crystal; symmetry; method; formation energy per atom [eV/atom]
Cu3ScTi3O9; P3; r2SCAN; -2.53
tetragonal Ca₂MgSnN; P4/mmm; r2SCAN; -0.82
tetragonal MgScZr₂; P4mm; RPA@r2SCAN; 0.00
tetragonal ordered Mg₀.₂₅Cd₀.₅Zn₀.₂₅Te; P4̄2m; PET-MAD-S 1.6 (machine-learned potential); -0.71